DFT results

## orthorhombic Sb2Se3(100) covered by orthorhombic Sb2S3(100)
r2SCAN+rVV10 with HSE06 band edges results
valence-band edge of Sb2S3 above that of Sb2Se3: -0.27 eV
conduction-band edge of Sb2S3 above that of Sb2Se3: 0.17 eV

## Ga2Sr3P4 (space group C2/c), substitutional Li impurity at the Sr site (Li_Sr), site 4e at 0 0.1 0.25
DD-RSH-CAM results
(+/−) CTL above the VBM: 0.42 eV
(+/−) CTL below the CBM: 1.53 eV

## AlRbCs2As2 (space group Ibam)
r2SCAN+rVV10 results
effective electron mass in the a direction: 0.17 m0
electron effective mass along b: 0.25 m0
electron effective mass along the c axis: 0.28 m0

## Au2NiSr8 (space group C2/m)
r²SCAN results
shear modulus: 8.9 GPa
elastic modulus (E): 23.4 GPa
Poisson coefficient: 0.32
D_calc: 4.21 g/cc
incompressibility K: 21.4 GPa
universal elastic anisotropy index: 1.0

## antiperovskite Li3OBr (space group Pm-3m)
r²SCAN results
single-axis rms displacement u_rms (Li, 298 K): 0.128 angstrom
single-axis rms displacement u_rms (O, 298 K): 0.087 angstrom
single-axis rms displacement u_rms (Br, 298 K): 0.100 angstrom

## RaSrAm2O6 (space group P21/m)
r²SCAN results
Am 6d orbital occupancy per atom: 1.5
Am 6d-band center vs. VBM (occupied states): -3.81 eV
Am 5f orbital occupancy per atom: 5.9
Am 5f-band center vs. VBM (occupied states): -1.34 eV
O 2p orbital occupancy per atom: 4.9
O 2p-band center vs. VBM (occupied states): -3.04 eV

## Ga5Ir (space group I4/mcm)
r²SCAN results
reflectivity at 450 nm: 57 %
reflectivity at 550 nm: 53 %
reflectivity at 633 nm: 48 %
reflectivity at 650 nm: 49 %

## Cr5KS8 (space group C2/m), at 600 K
r²SCAN results
median free path of the heat carriers: 4.7 nm
κ-weighted median phonon speed: 2.5 km/s
median phonon lifetime (heat-carrying modes): 2.0 ps

## cuprorivaite (Egyptian blue), at 300 K
r²SCAN results
κ-weighted median phonon speed: 2.4 km/s

## C18H20O2 (space group P-1)
r2SCAN+rVV10 results
minimum H–O interatomic distance: 0.97 angstrom
minimum C–H interatomic distance: 1.08 angstrom
minimum C–O interatomic distance: 1.35 angstrom
shortest C–C distance: 1.39 angstrom

## YAB (YAB), substitutional Be impurity at the B site (Be_B), site 9e at 0.56 0 0.5
r2SCAN with HSE06 band edges results
remark: further charges may be stable
(0/−) CTL above the VBM: 1.72 eV
(0/−) CTL below the CBM: 5.65 eV

## sodium hexahydroxostannate (space group R-3)
r2SCAN+rVV10 results
energy above hull (E_hull): 8 meV atom⁻¹
cohesive energy of the solid: 3.91 eV/atom
D_calc: 3.19 g/cc
formation energy per atom including spin-orbit coupling: -1.456 eV/atom
lab value: density = 3.03 g/cm³ (given as specific gravity)